We ran DFT-r2SCAN on CePd2Ga3 in P6/mmm and found that its mass density is 8.67 g/cm³.
When TiNbNi2 in P4/mmm is calculated with DFT-r2SCAN, the Ti 3d PDOS per atom integrated over occupied states is 3.0, the centroid of the occupied Ti 3d PDOS (E_F = 0) is -2.72 eV, the Nb 4d PDOS per atom integrated over occupied states is 4.3, the centroid of the occupied Nb 4d PDOS (E_F = 0) is -2.26 eV, the Ni 3d PDOS per atom integrated over occupied states is 8.8 and the centroid of the occupied Ni 3d PDOS (E_F = 0) is -2.58 eV.
We ran r²SCAN+rVV10 on orthorhombic CsTl2MgCl5 in Immm and found that its hull distance is 32 meV atom⁻¹, its cohesion energy is 3.35 eV per atom, its mass density is 4.56 g/cm³ and its ΔE_f with SOC is -1.774 eV per atom.
We ran DFT-r2SCAN on Y2Rh5Zn2Ga in P4/mbm and found that its bulk resistivity times mean free path along the axis where the product is largest is 23.0 ×10⁻¹⁶ Ω m².
When cubic Nb2F5 in Im-3m is calculated with DFT-r2SCAN, the effective density of states for holes at T = 300 K is 5.2e+20 cm^-3, the energy separation to the next valence band of the same spin is 1.10 eV and the absolute VBM↑–VBM↓ separation is 1.10 eV.
We ran DFT-r2SCAN on monoclinic Sr2RhGe2 in C2/m and found that its electronic density of states at the Fermi level N(E_F) is 0.40 per eV per atom.
When HfVBr6 in P-31m is calculated with r²SCAN+U, the shear modulus G is 4 GPa and the E is 11 GPa.
When Bi3InTe4 in I4/mmm is calculated with r²SCAN+rVV10, the V_zz(In) is 1.37 ×10²¹ V/m², the asymmetry parameter of the electric field gradient at In is 0.00, the abs(C_Q) for In is 25.5 MHz and the highest ν_NQR(In) is 4.25 MHz.